Computed values

a learned potential, on a structure that the potential relaxed and DFT didn't predicts that Li2NiH2 [I4/mmm] has a MLIP-relaxed volume (no DFT relaxation) of 8.39 Å³ per atom, a ΔE_f with both energy and relaxation from an ML potential instead of DFT of -0.280 eV/atom and a ML-potential decomposition energy (negative if stable, structure relaxed by the potential and not by DFT) of 102 meV per atom.